Computed values

Within r2SCAN+rVV10, K2HgNpS4 (P2/m) is found to have an energy above the hull (EAH) of 55 meV per atom, a cohesive energy of 3.81 eV atom⁻¹, a density of 5.22 g cm⁻³ and a formation energy with SOC of -1.327 eV atom⁻¹.